Computed values

Within r2SCAN+U+rVV10, CsCo₂InCl₈ (R3̄, No. 148) is found to have a number of electrons in occupied 5p states per In atom of 1.4, a number of electrons in occupied 3p states per Cl atom of 5.5 and a normalized first moment of the occupied Cl 3p projected density of states about the VBM of -2.07 eV.
KAu₃Cd₂ (Cmcm, No. 63) was studied in DFT (r2SCAN), where its calculated band-gap energy equals 0.00 eV.
Within DFT (r2SCAN), V₂MoO₈ (Cmm2, No. 35) is found to have a lowest ω_opt(Γ) (< 0 if imaginary) of -134.3 1/cm, an orientationally averaged electronic relative permittivity εr,∞ of 5.646 and a static refractive index n(0) averaged over directions of 2.376.
K₃TaTeSe₃ (R3m, No. 160) was studied in r2SCAN+rVV10, where its bulk modulus equals 18 GPa.
Within DFT (r2SCAN), a (0 0 1)-oriented surface of alpha-Ca₂SiO₃(OH)₂ (top layer Ca, then O) is found to have a change in distance of the outermost Ca atoms from the slab midplane on relaxation of -0.56 Å.
Within DFT (r2SCAN), HfTa8Nb2 (C2/m) is found to have an ε2^inter(3 eV) of 15 and an ε2^inter(5 eV) of 18.
Within DFT (r2SCAN), Ti₄NiPd (P4/mmm, No. 123) is found to have a mean Bader atomic volume of nickel of 18.0 Å³ and a mean Bader atomic volume of palladium of 21.1 Å³.
Within PBEsol+SOC, L10 IrMn (P4/mmm) is found to have a net magnetization of 0.00 μB per atom.
CaEuCu2As2 (P-3m1) was studied in DFT (r2SCAN), where its local magnetic moment on Eu equals 6.83 Bohr magnetons.
Within DFT (r2SCAN), ScGaS3 (P61) is found to have a V/N of 23.8 A^3/atom.
Within r2SCAN+U, CuMo3O10·H2O (Pnma) is found to have a mean Bader atomic volume of copper of 10.1 Å³, a mean Bader atomic volume of molybdenum of 9.0 Å³, a mean Bader atomic volume of oxygen of 14.6 Å³ and a mean Bader atomic volume of hydrogen of 2.1 Å³.
RbCr₃S₃ (P6₃/m, No. 176) was studied in DFT (r2SCAN), where its phonon free energy at 50 K equals 37 meV/atom, its phonon free energy at 100 K equals 33 meV/atom, its phonon free energy at 200 K equals 16 meV/atom, its phonon free energy at 298 K equals -11 meV/atom, its phonon free energy at 600 K equals -137 meV/atom and its phonon free energy at 1000 K equals -362 meV/atom.